Calculated properties

Q: What does r²SCAN shifted to the HSE06 gap give for PdCrO4 (C2/c)?
A: The refractive index along the b axis at 589 nm is 2.39, the index of refraction at 30° to the a-axis for a wavelength of 589 nm is 3.24 and the n (λ = 589 nm, E at 30° to c) is 3.32.